First-principles data

Calculations on Ni9ZrLa2 [#166] with DFT-r2SCAN yield a modulus of the zirconium nuclear quadrupole coupling e²Qq/h of 43.7 MHz and a highest Zr NQR frequency of 13.1 MHz.
Calculations on InSe2H [#7] with r2SCAN+rVV10 yield a modulus of the hydrogen nuclear quadrupole coupling e²Qq/h of 0.107 MHz and a highest H NQR frequency of 0.083 MHz.
Calculations on Au2Sr2SbAs [#187] with r2SCAN+rVV10 yield a modulus of the antimony nuclear quadrupole coupling e²Qq/h of 236 MHz, a highest Sb NQR frequency of 70.9 MHz, an EFG V_zz (As) of -19.6 ×10²¹ V/m², a η_Q(As) of 0.00, a modulus of the arsenic nuclear quadrupole coupling e²Qq/h of 148 MHz and a highest As NQR frequency of 73.8 MHz.
With DFT-r2SCAN, we obtain for TlPd3K2 [#166] a modulus of the palladium nuclear quadrupole coupling e²Qq/h of 128 MHz, a highest Pd NQR frequency of 35.5 MHz, an EFG V_zz (Tl) of -48.0 ×10²¹ V/m² and a η_Q(Tl) of 0.00.